Computed values

formula; space group; method; calculated band gap [eV]
InGaPS; P-3m1; DD-RSH-CAM with spin-orbit coupling; 1.5